Computed values

HfClF3 (#2) was studied in rev-vdW-DF2, where its magnetic moment per formula unit equals 0.00 μB.